Calculated properties

1. Pt7Ni5 in Pmmm: DFT-r2SCAN energy above the convex hull 78 meV per atom, cohesive energy 5.30 eV/atom, density of states at the Fermi level 1.00 per eV per atom, band value of the electronic specific heat coefficient 28.3 mJ/(mol K²), density 16.76 g/cm3, ΔEf with SOC -0.042 eV/atom
2. MgSr3Ba12 in P4/mmm: DFT-r2SCAN energy above the convex hull 46 meV per atom, cohesive energy 1.96 eV/atom, density of states at the Fermi level 1.04 per eV per atom, band value of the electronic specific heat coefficient 39.0 mJ/(mol K²), density 3.27 g/cm3
3. VNiGe in Pnma: PBEsol+DMFT Sommerfeld coefficient γ 8.952 mJ/(mol K²)
4. PtNi2MnN in P4/mmm: DFT-r2SCAN energy above the convex hull 0.0 meV per atom, cohesive energy 4.91 eV/atom, density of states at the Fermi level 0.60 per eV per atom, band value of the electronic specific heat coefficient 7.05 mJ/(mol K²), density 11.24 g/cm3, ΔEf with SOC -0.298 eV/atom
5. Sn4Ni in P3121: PBEsol+DMFT Sommerfeld coefficient γ 4.950 mJ/(mol K²)
6. InBiO3 in R3c: DFT-PBEsol lowest zone-center optical phonon frequency (negative if imaginary) 84.50 1/cm, average linear thermal expansion coefficient at 300 K 6.942 ppm/K, mode-averaged Grüneisen parameter at T = 300 K 0.847, constant-pressure heat capacity (Cp) at 300 K 106.10 J/(mol K), third-law entropy at 298.15 K 128.80 J/(mol K)
7. NiV3Ta2 in R-3m: PBEsol+DMFT Sommerfeld coefficient γ 18.438 mJ/(mol K²)
8. MoTi2 in I4/mmm: DFT-r2SCAN energy above the convex hull 47 meV per atom, cohesive energy 5.04 eV/atom, density of states at the Fermi level 1.22 per eV per atom, band value of the electronic specific heat coefficient 8.61 mJ/(mol K²), density 6.42 g/cm3
9. Hf2N2O in I4/mmm: DFT-r2SCAN lowest zone-center optical phonon frequency (negative if imaginary) 172.3 1/cm, average linear thermal expansion coefficient at 300 K 0.739 ppm/K, mode-averaged Grüneisen parameter at T = 300 K 0.212, constant-pressure heat capacity (Cp) at 300 K 93.05 J/(mol K), third-law entropy at 298.15 K 103.25 J/(mol K)
10. CuCm2O4 in I4/mmm: DFT-r2SCAN energy above the convex hull 0.0 meV per atom, cohesive energy 5.99 eV/atom, density of states at the Fermi level 0.19 per eV per atom, band value of the electronic specific heat coefficient 0.53 ×10⁻⁴ k_B/K per atom, density 11.08 g/cm3, net magnetisation 0.00 μB per formula unit
11. CuTiMg14 in Amm2: DFT-r2SCAN energy above the convex hull 80 meV per atom, cohesive energy 1.97 eV/atom, density of states at the Fermi level 0.41 per eV per atom, band value of the electronic specific heat coefficient 15.5 mJ/(mol K²), density 2.22 g/cm3
12. AgY2Ge2 in P4/mbm: DFT-r2SCAN energy above the convex hull 47 meV per atom, cohesive energy 4.55 eV/atom, density of states at the Fermi level 0.48 per eV per atom, band value of the electronic specific heat coefficient 5.70 mJ/(mol K²), density 6.59 g/cm3
13. RhCeC2 in P43: DFT-r2SCAN energy above the convex hull 0.0 meV per atom, cohesive energy 6.58 eV/atom, density of states at the Fermi level 0.25 per eV per atom, band value of the electronic specific heat coefficient 2.40 mJ/(mol K²), density 7.54 g/cm3
14. V3Ti2N5 in P-6m2: PBEsol+DMFT Sommerfeld coefficient γ 16.72 mJ/(mol K²)
15. IrEuGeH in P4/nmm: DFT-r2SCAN energy above the convex hull 0.0 meV per atom, cohesive energy 4.65 eV/atom, density of states at the Fermi level 0.67 per eV per atom, band value of the electronic specific heat coefficient 6.28 mJ/(mol K²), density 10.4 g/cm3, ΔEf with SOC -0.765 eV/atom
16. Mo5N4 in P21/c: PET-MAD, harmonic, at constant volume, on a structure that the potential relaxed and DFT didn't constant-volume heat capacity CV at 298 K (MLIP, harmonic approximation) 180.0 J/(mol K)